formula	symmetry	method	result
Cd1 H6 K2 Os1	P-3m1	r2SCAN meta-GGA	energy above hull 6 meV/atom; cohesive energy 2.75 eV/atom; density 4.09 g/cm³; formation energy with spin-orbit coupling -0.252 eV/atom
Co1 N2 O1 Sr3	P4/mmm	r2SCAN meta-GGA	energy above hull 8 meV/atom; cohesive energy 4.55 eV/atom; density 4.78 g/cm³
F5 Li1 Np1	C2/c	r2SCAN meta-GGA	energy above hull 88 meV/atom; cohesive energy 5.18 eV/atom; density 4.78 g/cm³; formation energy with spin-orbit coupling -3.700 eV/atom
Mg2Zr5O12	P-1	r2SCAN meta-GGA	energy above hull 44 meV/atom; cohesive energy 7.01 eV/atom; density 5.20 g/cm³
Ce1 O4 Th1	P4/mmm	r2SCAN meta-GGA	energy above hull 9 meV/atom; cohesive energy 7.49 eV/atom; density 8.60 g/cm³; formation energy with spin-orbit coupling -3.950 eV/atom
Ag3 Fr1 K2 Sb2	R-3m	r2SCAN+rVV10	energy above hull 0.0 meV/atom; density 5.59 g/cm³; formation energy with spin-orbit coupling -0.408 eV/atom
Cu2 Ni1 O4 Sn1	P2/m	r2SCAN+U	energy above hull 20 meV/atom; density 6.29 g/cm³; formation energy with spin-orbit coupling -1.234 eV/atom
Br6 Li4 Zn1	Cc	r2SCAN+rVV10	energy above hull 43 meV/atom; cohesive energy 3.05 eV/atom; density 3.37 g/cm³